Q: What does r²SCAN+rVV10 give for a two-dimensional structure of BSe (bilayer, 180° twist, Se on top of Se)?
A: The bilayer binding energy is 0.183 J m⁻².